First-principles data

r²SCAN predicts that Cs3KH4O4 (space group P1, no. 1) has an average distance between Cs and its 9 nearest neighbours of 3.049 Å.